1. Si0.66Mg0.26La0.08O1.7 glass: r²SCAN+rVV10 (remark: a learned potential made the glass; this method failed its lab check; its conductivities tend to be low) Allen-Feldman thermal conductivity (100 K) 0.422 W/(m K), Allen-Feldman thermal conductivity (150 K) 0.595 W/(m K), Allen-Feldman thermal conductivity (200 K) 0.716 W/(m K), Allen-Feldman thermal conductivity (250 K) 0.802 W/(m K), Allen-Feldman thermal conductivity (400 K) 0.950 W/(m K), Allen-Feldman thermal conductivity (500 K) 1.00 W/(m K)
2. amorphous Si64Al36 oxynitride with 52% N: r²SCAN+rVV10 (remark: a learned potential made the glass; this method failed its lab check; its conductivities tend to be low) Allen-Feldman thermal conductivity (600 K) 1.58 W/(m K)
3. Ta0.77Al0.23O2.27 glass: r²SCAN+rVV10 (remark: a learned potential made the glass; this method failed its lab check; its conductivities tend to be low) Allen-Feldman thermal conductivity (600 K) 0.787 W/(m K)
4. Zn0.46In0.35Sn0.19O1.365 glass: r²SCAN+rVV10 (remark: a learned potential made the glass; this method failed its lab check; its conductivities tend to be low) Allen-Feldman thermal conductivity (600 K) 0.882 W/(m K)
5. amorphous Si81La19 oxide: r²SCAN+rVV10 (remark: a learned potential made the glass; this method failed its lab check; its conductivities tend to be low) Allen-Feldman thermal conductivity (100 K) 0.363 W/(m K), Allen-Feldman thermal conductivity (150 K) 0.497 W/(m K), Allen-Feldman thermal conductivity (200 K) 0.592 W/(m K), Allen-Feldman thermal conductivity (250 K) 0.662 W/(m K), Allen-Feldman thermal conductivity (400 K) 0.791 W/(m K), Allen-Feldman thermal conductivity (500 K) 0.839 W/(m K)
6. Hf0.59Zr0.41OxNy glass (N/(N+O) = 0.27): r²SCAN+rVV10 (remark: a learned potential made the glass; this method failed its lab check; its conductivities tend to be low) Allen-Feldman thermal conductivity (600 K) 1.01 W/(m K)
7. Te0.6Ga0.3In0.1 glass: r²SCAN+rVV10 (remark: a learned potential made the glass; this method failed its lab check; its conductivities tend to be low) Allen-Feldman thermal conductivity (600 K) 0.151 W/(m K)
8. amorphous Si45Al23Zn21Ba11 oxide: r²SCAN+rVV10 (remark: a learned potential made the glass; this method failed its lab check; its conductivities tend to be low) Allen-Feldman thermal conductivity (100 K) 0.374 W/(m K), Allen-Feldman thermal conductivity (150 K) 0.502 W/(m K), Allen-Feldman thermal conductivity (200 K) 0.590 W/(m K), Allen-Feldman thermal conductivity (250 K) 0.653 W/(m K), Allen-Feldman thermal conductivity (400 K) 0.765 W/(m K), Allen-Feldman thermal conductivity (500 K) 0.804 W/(m K)